Calculations on CdFe2O6Si (No. 164) with PET-OMat-S (machine-learned potential) yield a cell volume V of 114.1 Å³ and a number of formula units Z of 1. With optPBE-vdW, we obtain for AlTi2W (No. 123) a cell volume V (Z = 1) of 65.28 Å³ and a volume per atom of 16.32 Å³. Calculations on Cs2GeSb2 (No. 72) with DFT-r2SCAN yield a cell volume V (20 atoms) of 895.4 Å³. Calculations on O4VW (No. 60) with r2SCAN+U+rVV10 yield a cell volume V of 253.0 Å³ and a number of formula units Z of 4.